Simulation summary

formula  space group  functional  result
LiSiSe  P-3m1  r2SCAN+rVV10  net moment 0.00 μB/formula unit
US2O9  P-1  r2SCAN+rVV10  net moment 0.00 μB/formula unit
CaBN  C2/m  DFT (r2SCAN)  net moment 0.00 μB/formula unit
Mg6Rh5Cu  Immm  DFT (r2SCAN)  magnetic moment 0.00 μB per formula unit